compound, space group, method, mean distance from the Pb site to its 5 nearest neighbours [Å]
Sr2ZrPbO6, "Pm, No. 6", r2SCAN, 2.146